Simulation summary

Co4Pt3Ni3 [P3m1]
functional: PET-OMat-S (machine-learned potential)
unit cell volume: 126.4 Å³
number of formula units Z: 1

Nb-W-Mo compound NbWMo6 [P4/mmm, #123]
functional: DFT (r2SCAN)
unit cell volume: 127.4 Å³
number of formula units Z: 1
volume per atom: 15.92 Å³

cesium scandium indium fluoride Cs2ScInF6 [Fm-3m, #225]
functional: r2SCAN+rVV10
unit cell volume (Z = 4): 789.6 Å³
volume per atom: 19.74 Å³

CsGeI3 (caesium germanium iodide) [R3m, #160]
functional: DFT (r2SCAN)
unit cell volume (hexagonal axes, Z = 3): 670.3 Å³

lithium tin vanadium oxide LiSn2VO6 [R-3, #148]
functional: r2SCAN+U
unit cell volume (hexagonal axes, Z = 6): 675.0 Å³

Mg2PI [P3m1]
functional: PET-MAD-S 1.6 (machine-learned potential)
unit cell volume: 100.7 Å³
number of atoms in the cell: 4

Ca4SbAs [P4/mmm]
functional: hybrid DFT (HSE06)
unit cell volume: 186.0 Å³
number of formula units Z: 1

Ca-Mg-Pd compound CaMg2Pd [Cmcm, #63]
functional: DFT (r2SCAN)
unit cell volume: 369.1 Å³
number of atoms in the cell: 16